Computed values

rhombohedral AlVO3 (space group R3c), transition: Curie; HSE06 fit to orders, Monte Carlo; Curie temperature by the fit to orders in HSE06: 44 K